Computed values

| crystal | symmetry | theory | hyperbolic window width [eV] | average interband ε₂ between 800 and 2500 nm |
|---|---|---|---|---|
| MgZrZn17 | R3m | r2SCAN | 0.00 | 64 |
| Y4Ir3Ge | Pmm2 | r2SCAN | 0.00 | 41 |
| BaCaInN | Cmcm | r2SCAN+rVV10 | 0.79 | 6.7 |
| Ta3Nb4Zn | P4/mmm | r2SCAN | 0.00 | 48 |
| SrSeBr | Cmce | r2SCAN+rVV10 | 2.85 | 0.72 |
| La3Mg5 | Cmmm | r2SCAN | 0.00 | 40 |
| Ca2Ni3AuGe4 | P-4m2 | r2SCAN | 0.00 | 37 |
| Sr2Ir3AgSn4 | P-4m2 | r2SCAN | 0.00 | 41 |